DFT results

crystal & symmetry & theory & volume per atom [Å3/atom] \\
\hline
La3AgN3 & P4/mmm, #123 & HSE06 & 18.5 \\
Rb3CaHg2Cl9 & P-3m1, #164 & r²SCAN+rVV10 & 29.4 \\